* AgZn2F6 (P42/mnm): r²SCAN splitting between the top valence band and the next same-spin band 0.00 eV
* Hg2CdO2(SO4) (P-1), electrons: r2SCAN+SOC largest ratio of power factor to scattering time at 300 K 3.1 ×10¹⁰ W/(m K² s), largest ratio of power factor to scattering time at 600 K 8.5 ×10¹⁰ W/(m K² s), largest ratio of power factor to scattering time at 900 K 15 ×10¹⁰ W/(m K² s)
* Al4CO4 (Cmc21): r²SCAN magnetic moment 0.00 μB/atom
* ordered WSTe0.75Se0.25 (Cm), -0.8% uniaxial strain along [010]: r2SCAN+D3(BJ) ΔE vs. the undeformed cell 0.870 meV/atom, axial stress under uniaxial loading (tensile positive) -1.629 GPa
* V5Rh6Ni (Immm), -2% uniaxial strain along [100]: r²SCAN longest center-to-vertex distance in the Ni coordination polyhedron 2.715 Å, average strain perpendicular to the loading direction 0.798 %
* BaInF5 (Immm): r2SCAN shifted to the HSE06 gap threshold energy for direct absorption of 1 per micrometer 7.82 eV, theoretical energy difference ΔE (absorption onset minus band gap) 0.63 eV, threshold energy for direct absorption of 10 per micrometer 8.35 eV, optical absorption coefficient for vertical transitions at a wavelength of 589 nm 0.00 per μm, limiting efficiency of a 0.5-micrometre-thick solar cell based on the direct absorption spectrum 0.0 %
* NiS (P6_3/m): r²SCAN magnetic moment 0.00 μB/atom
* wurtzite ZnTe (P6_3mc): r2SCAN+rVV10 and r2SCAN (remark: signs depend on the cell's orientation) piezoelectric stress coefficient e15 -0.01 C/m2, piezoelectric stress coefficient e31 -0.01 C/m2, piezoelectric stress coefficient e33 -0.10 C/m2